We ran r²SCAN on Sr2LaZnTe2 in P-3m1 and found that its volume of the unit cell is 214.4 Å³ and its number of atoms in the cell is 6.
When NiAuBi3 in P21/m is calculated with HISS, the volume of the unit cell (Z = 2) is 245.5 Å³ and the volume per atom is 24.55 Å³.
When ZrTiO4 in P-4m2 is calculated with r²SCAN, the volume of the unit cell is 63.51 Å³, the number of atoms in the cell is 6 and the volume per atom is 10.58 Å³.
When NiGa₂Se₄ in C2 is calculated with r²SCAN, the volume of the unit cell (Z = 2) is 333.3 Å³ and the volume per atom is 23.81 Å³.
We ran GGA-PBEsol on Cd₂MgS₂Te in Imm2 and found that its volume of the unit cell is 324.4 Å³ and its number of atoms in the cell is 12.
When Cd₇HgSe₈ in P3m1 is calculated with PET-MAD-S 1.6 (machine-learned potential), the volume of the unit cell is 463.4 Å³ and the number of formula units Z is 1.
We ran LDA on Cd4S3Se in P3m1 and found that its volume of the unit cell is 201.4 Å³ and its number of formula units Z is 1.
When RbFe12Co14Ga4 in P4/mmm is calculated with r²SCAN, the volume of the unit cell (31 atoms) is 421.6 Å³ and the volume per atom is 13.60 Å³.
We ran r2SCAN+U on Sr₂MnSnO₆ in Fm-3m and found that its volume of the unit cell is 484.8 Å³ and its number of atoms in the cell is 40.
When TaTiCrC in P-3m1 is calculated with LDA, the volume of the unit cell (8 atoms) is 99.03 Å³.
When SnSi3 in P3m1 is calculated with GGA-PBEsol, the volume of the unit cell is 186.1 Å³ and the number of formula units Z is 2.
We ran GFN1-xTB (tight binding) on CSi₃ in R3m (remark: doubtful: it relaxed to a cell whose proportions differ from the given one's by over 8%) and found that its volume of the unit cell (hexagonal axes) is 195.2 Å³ and its number of atoms in the cell is 12.
When MgInAlTe4 in I-4 is calculated with r2SCAN+rVV10, the volume of the unit cell (14 atoms) is 469.1 Å³ and the volume per atom is 33.51 Å³.
When SrPb₄Se₅ in Immm is calculated with GGA-PBEsol, the volume of the unit cell is 574.9 Å³ and the number of formula units Z is 2.
We ran HSE on Nb₂PtAl₃ in Cmmm and found that its volume of the unit cell (Z = 2) is 189.8 Å³.
When Cu₃As in Pm-3m is calculated with HSE, the volume of the unit cell (Z = 1) is 96.92 Å³.